DFT results

Within r2SCAN, LiCa2TcN4 (Pmn21) is found to have an electron density of states mass of 3.8 m_e, an effective density of conduction states at 300 K of 1.9e+20 per cm³, a distance to the next conduction band of 0.00 eV, a hole mass of 6.7 m_e, a hole density of states mass of 8.5 m_e and an effective density of valence states at 300 K of 6.2e+20 per cm³. Within r2SCAN, InMg2Y8 (C2/m, no. 12) (remark: metallic, and in good metals electrons carry most of the heat) is found to have a bulk over shear modulus of 1.57, a longitudinal sound speed of 4.30 km/s, a transverse sound speed of 2.53 km/s, a mean sound speed of 2.80 km/s, a Debye temperature of 269 K and a minimum lattice thermal conductivity of 0.54 W/(m K). LiAu8 (I4/mmm, no. 139) (on the lattice of Pt8Li) was studied in HISS, where its density of states within about 0.2 eV of the Fermi level equals 0.190 states/eV per atom. CS2 (Pa-3, no. 205) was studied in HSE06+D3, where its density equals 1.373 g/cm³, its mean distance to the nearest neighbour equals 1.542 Å, its lattice constant a equals 7.168 Å and its mean distance from the S site to its first shell of neighbours equals 1.542 Å. When CS2 (Cmce) is measured, the density is 1.554 g/cm³. TiNbMoGa (P4mm) was studied in r2SCAN, where its electrons per atom (filled shells, Ga 4s) equals 1.1, its band centre from the Fermi level (filled shells, Ga 4s) equals -7.03 eV, its electrons per atom (filled shells, Ga 4p) equals 2.4 and its band centre from the Fermi level (filled shells, Ga 4p) equals -2.78 eV. Within r2SCAN, Pt3Sn on InP(001) is found to have an interface energy of 0.10 J/m². Within r2SCAN, Ga2In2BAs5 (I-4m2, no. 119) (+1.5% uniaxial strain along [110]) is found to have a lowest optical phonon at the zone centre (negative if imaginary) of 46.40 cm⁻¹. AuYGeTe3 (Cmcm, no. 63) was studied in r2SCAN+rVV10, where its layer thickness between outermost nuclei equals 5.08 Å, its layer spacing in the crystal equals 7.38 Å and its shortest contact between layers equals 3.81 Å. Within r2SCAN, a (111)-oriented GaRhFeHf surface (F-43m, no. 216) (Fe termination above Ga) is found to have a work function of 3.71 eV. IrNb2Hf (F-43m, no. 216) was studied in r2SCAN, where its calculated band gap with spin-orbit coupling equals 0.00 eV. Within vdW-DF-C09, ZnHgSSe (P3m1) (-1.5% biaxial strain in the (10-10) plane) is found to have a mean electron effective mass of 0.06 electron masses. Within r2SCAN, SnP4 (P21/c) is found to have a volume of 22.4 Å³ per atom.